DFT results

β-NaFeO2-type ZnGeN$_2$; B3LYP; unit cell volume (16 atoms): 187.4 Å³
Ba2NbSnO6 in Fm-3m; LDA; unit-cell volume (40 atoms): 571.3 Å³; volume per atom: 14.28 Å³
Sr2CoCrO5 in Ima2; r2SCAN+U; volume of the unit cell (Z = 4): 499.0 Å³
SrAu$_2$Ga$_2$ in P4/nmm; HSE; volume of the unit cell: 216.6 Å³; number of formula units Z: 2; volume per atom: 21.66 Å³
BaPdSn in P2$_1$3; GGA-PBE; conventional cell volume: 373.8 Å³; number of formula units Z: 4; volume per atom: 31.15 Å³
Mg$_4$HfTi$_3$N$_8$ in C2/m; r2SCAN+rVV10; volume of the conventional unit cell: 322.9 Å³; number of formula units Z: 2
IrAl3 in Cmcm; mBEEF; cell volume V (16 atoms): 235.7 Å³
CaCdHf2O6 in Imm2; GGA-PBEsol; volume of the conventional unit cell (Z = 2): 252.6 Å³; volume per atom: 12.63 Å³
Hf2ZrS2Se2Te2 in C2/m; SCAN+rVV10; unit cell volume: 482.2 Å³; number of atoms in the cell: 18
ullmannite-type IrBiS; HSE; volume of the unit cell (12 atoms): 232.1 Å³
spinel CuRh2S4 in Fd-3m; r²SCAN; conventional cell volume: 942.5 Å³; number of formula units Z: 8
Ca$_2$ErGa$_3$ in Cmcm; r²SCAN; volume of the unit cell: 595.0 Å³; number of atoms in the cell: 24